First-principles data

r²SCAN+rVV10 gives HfO$_7$N$_2$ (space group No. 15) a cell volume V of 474.4 Å³ and a number of atoms in the cell of 40. r²SCAN+rVV10 gives NpI$_2$Br$_2$ (space group No. 10) a unit cell volume of 195.7 Å³ and a number of atoms in the cell of 5. optB88-vdW predicts that AuCu3-type Tl$_3$Y (space group No. 221) has a unit cell volume of 109.4 Å³ and a number of formula units Z of 1. r²SCAN+rVV10 predicts that ordered Ta$_{0.5}$Nb$_{0.5}$Cl$_4$ (space group No. 5) has a conventional cell volume of 485.4 Å³, a number of atoms in the cell of 20 and a volume per atom of 24.27 Å³.